Calculated properties

At the r2SCAN+rVV10 level, Cu5BO3Se (C2/m) shows a magnetic moment per formula unit of 0.00 μB.